Computed values

We ran HSE on La2Pt4Sb3As (P-4m2, #115) and found that its calculated band gap is 0.0 eV. We ran r²SCAN on La3RhAg (Cmcm, #63) and found that its electrons per atom (filled shells, Ag 4d) is 9.7 and its band centre from the Fermi level (filled shells, Ag 4d) is -5.00 eV. We ran HSE12 on a (100) slab of CaRuP (slab thickness of about 12 Å, indexed in the ordered cell, Ca atoms nearest the surface replaced with La) and found that its calculated band gap is 0.0 eV. When Li4SO3H4 (Pm, #6) is calculated with LDA (remark: doubtful: it includes the strain energy of another functional's geometry), the energy of formation is -1.5 eV/atom. When Ni2AlO4 (Fd-3m, #227) is calculated with HSE, the calculated band gap is 0.0 eV. We ran r2SCAN+rVV10 on InSe2 (C2/m, #12) and found that its energy above hull is 49 meV/atom, its cohesive energy is 3.20 eV/atom and its density is 5.78 g/cm³. When caesium hypophosphite (CsH2PO2) (Pnma, #62) is calculated with r²SCAN, the rms displacement at 298 K (P, a) is 0.243 Å, the rms displacement at 298 K (P, b) is 0.211 Å, the rms displacement at 298 K (P, c) is 0.220 Å, the rms displacement at 298 K (O, a) is 0.281 Å, the rms displacement at 298 K (O, b) is 0.192 Å and the rms displacement at 298 K (O, c) is 0.270 Å. When amorphous Si19Ge6Te40.5Se34.5 is calculated with r2SCAN+D3 (remark: a learned potential made the glass), the formation energy is -0.139 eV/atom. We ran r²SCAN on Mg2GaCr3S8 (R-3m) and found that its Neel temperature is 116 K, its mean field temperature is 185 K, its Curie Weiss temperature is 111 K, its magnon bandwidth is 51 meV, its fastest magnon speed is 5.7 km/s and its slowest magnon speed is 4.2 km/s. We ran r²SCAN on L21 Ni2TiGa(111) (top layer half a layer of Ga, then Ni) and found that its tensile surface stress averaged over directions is 1.8 N/m. We ran r²SCAN on Zn2Ga3 (P-3m1) and found that its permittivity at 633 nm (ε1) is -40 and its permittivity at 633 nm (ε2) is 22. When Cs2BaSrBr6 (P21/c) is calculated with an estimate of Ce³⁺'s light (r2SCAN+U ΔSCF and a learned potential's force constants), the estimated Stokes shift of Ce³⁺ is 0.14 eV and the estimated width of each of Ce³⁺'s two emission bands at 300 K is 141 meV. We ran LMBJ on ScHf2NbO8 (I-4m2, #119) (lattice parameters set to AlHf2NbO8 values) and found that its calculated smallest direct gap is 4.045 eV. We ran GFN1-xTB (tight binding) on Pb3CdSe4 (P4/mmm, #123) ((100) plane strained biaxially by +1%) and found that its volume is 26 Å³/atom. When KGaSe2 (C2/c, #15) is calculated with r2SCAN+rVV10, the mean electron mass is 0.25 m_e. When BaMo2(P2O7)2 (C2/c) is calculated with r2SCAN+U, the mean Bader charge (Ba) is 1.72 e, the mean Bader charge (Mo) is 2.13 e, the mean Bader charge (P) is 3.88 e and the mean Bader charge (O) is -1.54 e.